formula, space group, system, lab value, method, result
monoclinic Sc5Au, "C2/m, #12", -, -, r2SCAN, energy above hull 105 meV/atom; cohesive energy 4.18 eV/atom; states at Fermi level 0.87 per eV per atom; unenhanced Sommerfeld coefficient 12.36 mJ/(mol K²); density 5.04 g/cm³; formation energy with spin-orbit coupling -0.267 eV/atom
NbS2, C2/m, -, NbS2 (phase not stated): Sommerfeld coefficient = 10.71 mJ/(mol K²), PBEsol+DMFT, electronic heat capacity coefficient γ 5.346 mJ/(mol K²)
tetragonal Ti4NiBi2, "I4/mcm, #140", -, -, r2SCAN, energy above hull 0.0 meV/atom; cohesive energy 4.33 eV/atom; states at Fermi level 0.41 per eV per atom; unenhanced Sommerfeld coefficient 6.79 mJ/(mol K²); density 8.16 g/cm³; formation energy with spin-orbit coupling -0.316 eV/atom
MgMnCu4, F-43m, -, -, r2SCAN, energy above hull 26 meV/atom; cohesive energy 3.49 eV/atom; states at Fermi level 0.44 per eV per atom; unenhanced Sommerfeld coefficient 6.18 mJ/(mol K²); density 6.83 g/cm³
hexagonal CoZn5, "P-62m, #189", -, -, r2SCAN, energy above hull 83 meV/atom; cohesive energy 2.00 eV/atom; states at Fermi level 0.32 per eV per atom; unenhanced Sommerfeld coefficient 4.56 mJ/(mol K²); density 8.15 g/cm³
hexagonal ZrH2Cl3, "P6_3/mmc, #194", -, -, r²SCAN+rVV10, energy above hull 39 meV/atom; cohesive energy 3.83 eV/atom; states at Fermi level 0.07 per eV per atom; unenhanced Sommerfeld coefficient 0.96 mJ/(mol K²); density 2.49 g/cm³
monoclinic FeGaSbO6, "C2/c, #15", -, -, r²SCAN+U, isochoric heat capacity (50 K) 19.8 J/(mol K); isochoric heat capacity (100 K) 61.2 J/(mol K); isochoric heat capacity (200 K) 130.5 J/(mol K); isochoric heat capacity (298 K) 168.3 J/(mol K); isochoric heat capacity (600 K) 207.0 J/(mol K); isochoric heat capacity (1000 K) 217.8 J/(mol K)
tetragonal AlVO4, "I-4, #82", -, -, r2SCAN, vibrational entropy (50 K) 16.2 J/(mol K); vibrational entropy (100 K) 38.4 J/(mol K); vibrational entropy (200 K) 82.2 J/(mol K); vibrational entropy (298 K) 118.8 J/(mol K); vibrational entropy (600 K) 201.6 J/(mol K); vibrational entropy (1000 K) 271.8 J/(mol K)
MnP-type VS, -, +0.8% uniaxial strain along [100], -, PBEsol+DMFT, electronic heat capacity coefficient γ 7.818 mJ/(mol K²)
triclinic KAlAs2O7, "P-1, #2", -, -, r2SCAN, isochoric heat capacity (50 K) 33 J/(mol K); isochoric heat capacity (100 K) 84 J/(mol K); isochoric heat capacity (200 K) 154 J/(mol K); isochoric heat capacity (298 K) 195 J/(mol K); isochoric heat capacity (600 K) 246 J/(mol K); isochoric heat capacity (1000 K) 263 J/(mol K)
rhombohedral Ca2TeSe, "R-3m, #166", -, -, r²SCAN+rVV10, isochoric heat capacity (50 K) 35.6 J/(mol K); isochoric heat capacity (100 K) 71.2 J/(mol K); isochoric heat capacity (200 K) 91.2 J/(mol K); isochoric heat capacity (298 K) 95.6 J/(mol K); isochoric heat capacity (600 K) 98.8 J/(mol K); isochoric heat capacity (1000 K) 99.2 J/(mol K)
tetragonal Li2YbTaF8, "I-4, #82", -, -, r2SCAN, energy above hull 58 meV/atom; cohesive energy 5.15 eV/atom; states at Fermi level 0.55 per eV per atom; unenhanced Sommerfeld coefficient 15.5 mJ/(mol K²); density 6.32 g/cm³; formation energy with spin-orbit coupling -3.464 eV/atom
KAuSe, Cmcm, -, -, PBEsol, lowest optical phonon at the zone centre (negative if imaginary) 11.17 cm⁻¹; mean linear thermal expansion coefficient at 300 K 34.62 10⁻⁶/K; mean Grüneisen parameter at 300 K 1.089; heat capacity at constant pressure at 300 K 75.18 J/(mol K); entropy at 298.15 K 145.98 J/(mol K)
hexagonal ScNi2In, "P6_3/mmc, #194", -, -, r2SCAN, energy above hull 31 meV/atom; cohesive energy 4.37 eV/atom; states at Fermi level 0.66 per eV per atom; unenhanced Sommerfeld coefficient 6.20 mJ/(mol K²); density 7.39 g/cm³
orthorhombic Nb2VGe6, "C222, #21", -, -, r2SCAN, energy above hull 43 meV/atom; cohesive energy 4.79 eV/atom; states at Fermi level 0.37 per eV per atom; unenhanced Sommerfeld coefficient 7.83 mJ/(mol K²); density 7.92 g/cm³
orthorhombic Ba2CaIr4Ge4, "Cmcm, #63", -, -, r2SCAN, energy above hull 0.0 meV/atom; cohesive energy 5.29 eV/atom; states at Fermi level 0.46 per eV per atom; unenhanced Sommerfeld coefficient 11.8 mJ/(mol K²); density 9.57 g/cm³; formation energy with spin-orbit coupling -0.711 eV/atom